Computed values

At the r2SCAN+rVV10, quasi-harmonic to first order level, Ta₃Se₂ (I4/mmm) shows a r2SCAN Grüneisen parameter γ at room temperature of 0.65.